Computed values

Calculations on a 2D slab of MoSTe (two layers, turned 180°, Te over S) with DFT (LDA) yield an interlayer binding energy Eb of the two sheets of 0.106 J/m^2.
Calculations on a 2D slab of Sb2SSeTe (two layers, parallel, Te over Sb) with PBE+D3(BJ) yield an interlayer binding energy Eb of the two sheets of 0.355 J/m^2.
With DFT (LDA), we obtain for a 2D slab of GeSb2Se4 (two layers, parallel, Se over Se) an interlayer binding energy Eb of the two sheets of 0.129 J/m^2.
With MACE-MPA-0+D3(BJ) (machine-learned potential), we obtain for a 2D slab of InS (two layers, turned 180°, S over S) an interlayer binding energy Eb of the two sheets of 0.192 J/m^2.
Calculations on a 2D slab of YCl (two layers, turned 180°, Cl over Cl) with vdW-DF2 yield an interlayer binding energy Eb of the two sheets of 0.189 J/m^2.
Calculations on a 2D slab of SnSb2Te4 (two layers, turned 180°, Te over a deeper Te) with rVV10 yield an interlayer binding energy Eb of the two sheets of 0.408 J/m^2.
Calculations on a 2D slab of PtSe2 (two layers, parallel, Se over a deeper Se) with PBE+D3(BJ) yield an interlayer binding energy Eb of the two sheets of 0.565 J/m^2.
With DFT (LDA), we obtain for a 2D slab of BiSbSe2Te (two layers, parallel, Se over Bi) an interlayer binding energy Eb of the two sheets of 0.214 J/m^2.
With r2SCAN+rVV10, we obtain for a 2D slab of Ge2SbBiSe5 (two layers, turned 180°, Se over a deeper Se) an interlayer binding energy Eb of the two sheets of 0.297 J/m^2.
With rev-vdW-DF2, we obtain for a sheet of GeBi2Te4 (two layers, parallel, Te over Te) an interlayer binding energy Eb of the two sheets of 0.187 J/m^2.
With PBE+D3(BJ), we obtain for a 2D slab of PtSSe (two layers, turned 180°, Se over S) an interlayer binding energy Eb of the two sheets of 0.275 J/m^2.
Calculations on a 2D slab of Tl2O (two layers, parallel, Tl over O) with DFT (r2SCAN) yield an interlayer binding energy Eb of the two sheets of 0.133 J/m^2.